Calculated properties

Crystal; Symmetry; Case; Functional; Result
BaScPt2Al; #119; -; r2SCAN meta-GGA; "wavelength of the dip in reflectivity 460 nm; minimum reflectance of the dip 35 %"
BN2S2OF7; P21/m; -; r2SCAN+rVV10; "self-trapped hole level depth 3.17 eV; self-trapping energy of the hole polaron 1.34 eV"
TiV2C; #63; -; r2SCAN meta-GGA; "C44 115 GPa; C55 160 GPa; C66 83.0 GPa"
TaSn2PtSe8; #6; atomically thin sheet, 1L; r2SCAN+D3(BJ); cleavage energy Ecl 0.3 J/m^2